DFT results

According to r2SCAN, monoclinic CrCuSrS3 (space group No. 11) has a Cr a-axis RMS displacement at 298 K of 0.078 Å, an rms displacement u_rms of Cr along [010] at T = 298 K of 0.072 Å, a Cr c-axis RMS displacement at 298 K of 0.080 Å, a S a-axis RMS displacement at 298 K of 0.090 Å, an rms displacement u_rms of S along [010] at T = 298 K of 0.081 Å and a S c-axis RMS displacement at 298 K of 0.084 Å.